DFT results

LDA gives AlCu2InTe4 (space group I-42m, No. 121) a unit cell volume of 439.9 Å³, a number of formula units Z of 2 and a volume per atom of 27.49 Å³. r²SCAN gives CsCl-type RuSi (space group Pm-3m) a unit cell volume (2 atoms) of 24.70 Å³. r²SCAN predicts that EuGe2-type barium disilicide has a unit cell volume (Z = 1) of 76.54 Å³ and a volume per atom of 25.51 Å³. MACE-MPA-0 (machine-learned potential) predicts that Al4N3P (space group Cm, No. 8) has a unit cell volume of 206.2 Å³, a number of atoms in the cell of 16 and a volume per atom of 12.89 Å³. BEEF-vdW predicts that Bi2Cd2GeP2Si (space group C2, No. 5) has a unit cell volume of 460.6 Å³, a number of formula units Z of 2 and a volume per atom of 28.79 Å³. r2SCAN+SOC predicts that Ca2Ag2Al (space group Immm) has a unit cell volume (Z = 2) of 239.3 Å³ and a volume per atom of 23.93 Å³. GGA-PBE predicts that ordered Co2Hf0.5Ti0.5Si2 (space group Cmmm, No. 65) has a unit cell volume (20 atoms) of 262.3 Å³ and a volume per atom of 13.12 Å³. r2SCAN+rVV10 predicts that SiTe3Y (space group P-31m, No. 162) has a unit cell volume of 332.2 Å³ and a number of atoms in the cell of 10. PET-MAD-S 1.6 (machine-learned potential) predicts that CGeSi8Sn6 (space group Cm, No. 8) has a unit cell volume (32 atoms) of 768.9 Å³. PET-MAD-S 1.6+D3(BJ) (machine-learned potential) gives cesium cyanide (space group Pmmn, No. 59) a unit cell volume (6 atoms) of 182.0 Å³. SevenNet-l3i5 (machine-learned potential) predicts that ordered Si0.5Ge0.375Sn0.125 (space group Pmm2, No. 25) has a unit cell volume (8 atoms) of 185.5 Å³ and a volume per atom of 23.19 Å³. r²SCAN gives Mg3La (space group I4/mmm) a unit cell volume (16 atoms) of 436.4 Å³ and a volume per atom of 27.28 Å³. GGA-PBEsol gives CaYAu2Zn2 (space group C2/m) a unit cell volume of 249.7 Å³ and a number of formula units Z of 2. r²SCAN predicts that half-Heusler LaPtBi (space group F-43m) has a unit cell volume (12 atoms) of 334.0 Å³. HSE06+D3 gives Mg2PoTe (space group I-42d, No. 122) a unit cell volume of 535.2 Å³ and a number of formula units Z of 4. GGA-PBE gives NiGeSe (space group Pca21) a unit cell volume of 199.6 Å³ and a number of atoms in the cell of 12. LDA gives SnO2 (space group P63/mmc) a unit cell volume (Z = 4) of 326.8 Å³ and a volume per atom of 27.23 Å³. r²SCAN predicts that CrIn3S6 (space group R3, No. 146) has a unit cell volume (hexagonal axes, 30 atoms) of 626.7 Å³. GGA-PBEsol gives zirconium trisulfide (space group P2_1/m, No. 11) a unit cell volume (Z = 2) of 165.0 Å³. r2SCAN-L gives Mg2CdZnTe4 (space group Amm2) a unit cell volume (16 atoms) of 521.5 Å³ and a volume per atom of 32.60 Å³. HSE gives AgCuNb3 (space group I4mm, No. 107) a unit cell volume of 166.7 Å³ and a number of atoms in the cell of 10. GGA-PBEsol predicts that C4Li3Ru (space group Immm, No. 71) has a unit cell volume of 163.0 Å³ and a number of atoms in the cell of 16. PET-OMAD-S+D3(BJ) (machine-learned potential) predicts that O4PbSi (space group Cmmm, No. 65) has a unit cell volume (Z = 2) of 128.3 Å³. r²SCAN gives Ca3NSb (space group Pm-3m, No. 221) a unit cell volume (5 atoms) of 113.8 Å³. optB86b-vdW predicts that Sn2PbBi2 (space group I4/mmm) has a unit cell volume (Z = 2) of 315.9 Å³. HSEsol predicts that HgOS (space group P6_3, No. 173) has a unit cell volume (24 atoms) of 446.6 Å³. PET-OMat-S (machine-learned potential) gives CaRhSn2 (space group P21/m) a unit cell volume of 182.8 Å³ and a number of formula units Z of 2. r2SCAN+rVV10 gives scandium monotelluride (space group R-3m, No. 166) a unit cell volume (hexagonal axes) of 452.9 Å³ and a number of formula units Z of 9. rev-vdW-DF2 predicts that ILi4N (space group P4/nmm, No. 129) has a unit cell volume (Z = 2) of 258.2 Å³. r2SCAN+rVV10 predicts that Ba2PRb2Sb (space group Cmm2, No. 35) has a unit cell volume of 1095 Å³, a number of formula units Z of 4 and a volume per atom of 45.61 Å³. r2SCAN+rVV10 predicts that AgIrLu2 (space group Fm-3m, No. 225) has a unit cell volume (16 atoms) of 315.5 Å³ and a volume per atom of 19.72 Å³. PBE+U gives inverse spinel CuFe2O4 (space group Imma) a unit cell volume (28 atoms) of 306.9 Å³.